Calculated properties

Co<sub>25</sub>Ni<sub>4</sub> (space group I-43m), cadmium dissolved at low concentration by r²SCAN -> dilute heat of solution of Cd 0.41 eV, cadmium solution energy E<sub>sol</sub> at saturation 0.41 eV, change in supercell volume due to one Cd atom 7.0 Å^3